Calculated properties

Task: estimate the DFT (PBEsol) result for Ti₂AgAl (space group I4/mmm).
Answer: magnetic moment per atom 0.16 Bohr magnetons per atom